Calculated properties

Task: estimate the hybrid DFT (HSE06) result for Al5GeV3SiO16 (P1).
Answer: Young's modulus E from the HSE06 hybrid functional 332 GPa, HSE06 shear modulus G 131 GPa and B0 234 GPa